First-principles data

tetragonal Sc2IrO6 [P42/mnm] was studied in r2SCAN meta-GGA, where its mean on-site interatomic force constant (IFC) for Sc equals 201 N/m, its mean on-site interatomic force constant (IFC) for Ir equals 734 N/m and its mean on-site interatomic force constant (IFC) for O equals 210 N/m. Within OFR2, tetragonal Ti3NbCu2 [P4/mmm] is found to have a volume of 15.1 Å³/atom. Within AM05, RbIO3 [R3m] is found to have a mean electronic dielectric constant ε∞ of 3.516, a direction-averaged n(0) of 1.875 and a ne − no of -0.141. Within HSE06 hybrid DFT, tetragonal LiSrSb [P4/nmm] is found to have a density of 4.322 g cm⁻³, a mean distance to the closest neighbouring atom of 3.033 Å, an a-axis length of 4.744 Å, a lattice parameter c of 7.385 Å and a mean distance d_avg of the 4 nearest atoms from the Sb site of 2.879 Å.